Ga7As6Sb (I-4m2) by PET-OMat-S (machine-learned potential) → volume of the unit cell 691.0 Å³, number of formula units Z 2